First-principles data

With DFT-PBEsol, we obtain for TaW2VP4 (C2) a unit cell volume (16 atoms) of 227.8 Å³.

Calculations on orthorhombic BiSc<sub>4</sub>Te<sub>3</sub> (Cmmm, #65) with r2SCAN+rVV10 yield a unit cell volume of 408.8 Å³ and a number of atoms in the cell of 16.

With r2SCAN+rVV10, we obtain for TcNaCs2Br6 (Fm-3m, cubic) a conventional cell volume of 1267 Å³ and a number of formula units Z of 4.

With PBE+U, we obtain for monoclinic K<sub>2</sub>Cr<sub>9</sub>O<sub>19</sub> (C2/m, #12) a unit-cell volume of 711.6 Å³ and a number of formula units Z of 2.